Simulation summary

According to r2SCAN+rVV10, the 189Os Mössbauer parameters of TlOsOCl4 (space group C2/m, monoclinic) has an Os isomer shift relative to a ¹⁸⁹Ir source of 0.22 mm/s.

At the r²SCAN level, the 189Os Mössbauer parameters of Ba2PbOsO6 (space group P-1, triclinic) shows an Os isomer shift relative to a ¹⁸⁹Ir source of -0.88 mm/s.

According to r2SCAN+rVV10, the 189Os Mössbauer parameters of Cs2OsO2Cl4 (space group I4/mmm, tetragonal) has an Os isomer shift relative to a ¹⁸⁹Ir source of -0.51 mm/s.

According to r2SCAN+rVV10, the 189Os Mössbauer parameters of TlAg2OsCl8 (space group P-1, triclinic) has an Os isomer shift relative to a ¹⁸⁹Ir source of 0.50 mm/s.